Computed values

Formula, Symmetry, Case, Method, Remark, Result
GaAlNSb, No. 31, -, HLE17, doubtful: the cell's symmetry or starting geometry may have kept it from a lower structure, R at 589 nm 48.03 %; refractive index n (λ = 589 nm) 1.643; extinction coefficient k at 589 nm 2.379; refractive index n (λ = 193 nm) 1.336; extinction coefficient k at 193 nm 1.833
Pb₇Si₂C₃, No. 156, -, DFT-r2SCAN, -, R at 589 nm 60.45 %; refractive index n (λ = 589 nm) 2.247; extinction coefficient k at 589 nm 3.490; refractive index n (λ = 193 nm) 1.298; extinction coefficient k at 193 nm 1.852
TaMo2Si2C5, P3m1, -, DFT-PBEsol, -, R at 589 nm 40.22 %; refractive index n (λ = 589 nm) 2.767; refractive index n (λ = 193 nm) 1.968; extinction coefficient k at 193 nm 1.745
V₄Fe₅Ge, No. 123, -, DFT-r2SCAN, doubtful, R at 589 nm 50.66 %
Ta4NbGa3, I4/mmm, -, DFT-r2SCAN, -, R at 589 nm 54.76 %; refractive index n (λ = 589 nm) 3.322; refractive index n (λ = 193 nm) 1.791; extinction coefficient k at 193 nm 2.435
corundum-type V2O3, R-3c, +1% biaxial strain in the (11-20) plane, DFT-r2SCAN, doubtful: two programs disagree under PBEsol, R at 589 nm 12.64 %; refractive index n (λ = 589 nm) 1.759; extinction coefficient k at 589 nm 0.665; extinction coefficient k at 193 nm 1.154
Ag₂AsOF₅, No. 44, +1% isotropic strain within the (001) plane, DD-RSH-CAM, -, R at 589 nm 2.861 %; refractive index n (λ = 589 nm) 1.407; extinction coefficient k at 589 nm 0.000; refractive index n (λ = 193 nm) 1.506; extinction coefficient k at 193 nm 0.002
SnHfSe4, P-42c, -, DFT-PBEsol, -, R at 589 nm 29.20 %; refractive index n (λ = 589 nm) 3.169; extinction coefficient k at 589 nm 0.723; refractive index n (λ = 193 nm) 1.499; extinction coefficient k at 193 nm 1.693
Be₃CuSe₂Te₂, No. 5, -, DFT-PBEsol, -, R at 589 nm 15.92 %; refractive index n (λ = 589 nm) 2.278; extinction coefficient k at 589 nm 0.303; refractive index n (λ = 193 nm) 2.216; extinction coefficient k at 193 nm 2.518
ordered SnS₀.₂Se₀.₈, No. 12, at p = 1.5 GPa, TASK, -, R at 589 nm 55.02 %; refractive index n (λ = 589 nm) 5.143; extinction coefficient k at 589 nm 2.829; refractive index n (λ = 193 nm) 0.889; extinction coefficient k at 193 nm 1.849
Ba₄PbSeI₂, No. 10, -, DFT-PBEsol, -, R at 589 nm 23.14 %; refractive index n (λ = 589 nm) 2.377; extinction coefficient k at 589 nm 0.983; refractive index n (λ = 193 nm) 1.549; extinction coefficient k at 193 nm 1.530
Cd₂SnSSe₂, No. 164, -, WC, -, R at 589 nm 36.23 %; refractive index n (λ = 589 nm) 2.975; extinction coefficient k at 589 nm 1.691; refractive index n (λ = 193 nm) 1.137; extinction coefficient k at 193 nm 1.497
NbIrAgAl, No. 131, keeping the NbIrCuAl lattice, DFT-r2SCAN, -, R at 589 nm 50.42 %; refractive index n (λ = 589 nm) 3.594; extinction coefficient k at 589 nm 2.809; refractive index n (λ = 193 nm) 2.087; extinction coefficient k at 193 nm 2.307
Mo₃NbAl₂N₂, No. 156, -, DFT-PBEsol, -, R at 589 nm 49.29 %; refractive index n (λ = 589 nm) 3.625; extinction coefficient k at 589 nm 2.684; refractive index n (λ = 193 nm) 1.891; extinction coefficient k at 193 nm 2.570
ZrNi₂As₂, No. 139, keeping the ZrNi₂P₂ lattice, DFT-PBEsol, -, R at 589 nm 54.21 %; refractive index n (λ = 589 nm) 2.951; extinction coefficient k at 589 nm 3.189; refractive index n (λ = 193 nm) 2.179; extinction coefficient k at 193 nm 2.197